First-principles data

Crystal, Space group, Method, Result
HfLaN2, "P4/mmm, no. 123", PET-OMat-S (machine-learned potential), volume of the unit cell 59.96 Å³; number of atoms in the cell 4
alpha-Li2O, -, vdW-DF2, volume of the unit cell 100.2 Å³; number of atoms in the cell 12
Ge2HfO16Si2Sn3, "C2, no. 5", SevenNet-l3i5 (machine-learned potential), volume of the unit cell 500.0 Å³; number of atoms in the cell 48
CdI2-type HfSe2, -, r2SCAN+D4, volume of the unit cell 77.19 Å³; number of formula units Z 1; volume per atom 25.73 Å³
fluorite-type H2Sc, -, WC, volume of the unit cell (Z = 4) 105.3 Å³
CsI4MgRb, "I4mm, no. 107", PBEsol, volume of the unit cell 610.6 Å³; number of formula units Z 2
BiClI2Sb2, "Pmc2_1, no. 26", PBE+D3(BJ), volume of the unit cell 408.8 Å³; number of atoms in the cell 12; volume per atom 34.07 Å³
HfPtS6Zr, "P3m1, no. 156", LDA, volume of the unit cell 174.6 Å³; number of formula units Z 1
Sr4Zr3TiO12, P21, HSE06, volume of the unit cell 534.0 Å³; number of formula units Z 2
GaAlAs2, P3m1, PBE+D3, volume of the unit cell 92.62 Å³; number of atoms in the cell 4; volume per atom 23.16 Å³
MgCdTe2, P-4m2, r2SCAN, volume of the unit cell (4 atoms) 137.9 Å³
LiMg6MnO8, "P4/mmm, no. 123", PBEsol, volume of the unit cell (16 atoms) 147.9 Å³